Simulation summary

CHf4NSi2 (P-3m1) / DFT-PBEsol / volume of the unit cell: 118.6 Å³ / number of atoms in the cell: 8
rhombohedral FeLaO3 / r2SCAN+U / volume of the unit cell (hexagonal axes): 364.8 Å³ / number of atoms in the cell: 30
BaO4S (I-4) / DFT-r2SCAN / volume of the unit cell (12 atoms): 172.4 Å³
RbBi2 (Fd-3m) / DFT (LDA) / volume of the unit cell: 824.2 Å³ / number of atoms in the cell: 24 / volume per atom: 34.34 Å³
AuBr2K (P63/mmc) / AM05 / volume of the unit cell (Z = 2): 374.8 Å³
C2DyO6Rb (C2/c) / DFT-r2SCAN / volume of the unit cell (40 atoms): 538.4 Å³
MgCdPb2As4 (I-4) / DFT-PBEsol / volume of the unit cell: 467.6 Å³ / number of formula units Z: 2
Ga2HgSe4 (P-42m) / DFT-PBEsol / volume of the unit cell: 177.8 Å³ / number of formula units Z: 1
Mn6NiBi2 (P-62m) / DFT-PBEsol / volume of the unit cell: 145.8 Å³ / number of formula units Z: 1
Ba2Mn2O8Sr (R-3m) / PET-OMat-S (machine-learned potential) / volume of the unit cell (hexagonal axes, 39 atoms): 613.3 Å³
IrRh5 (C2/m) / MACE-MPA-0 (machine-learned potential) / volume of the unit cell: 170.1 Å³ / number of formula units Z: 2 / volume per atom: 14.18 Å³
BaNi2SiO6 (P2/c) / r2SCAN+U / volume of the unit cell (80 atoms): 1009 Å³ / volume per atom: 12.61 Å³
TaVMoRu (P4mm) / DFT-PBEsol / volume of the unit cell (4 atoms): 59.10 Å³ / volume per atom: 14.78 Å³
Co2Pd (P-62m) / DFT-r2SCAN / volume of the unit cell (6 atoms): 74.10 Å³
C40 TaSi2 (P6222) / PET-OMat-S (machine-learned potential) / volume of the unit cell (Z = 3): 132.3 Å³ / volume per atom: 14.70 Å³
Lu14Te18Zr (P-1) / r2SCAN+rVV10 / volume of the unit cell (33 atoms): 947.4 Å³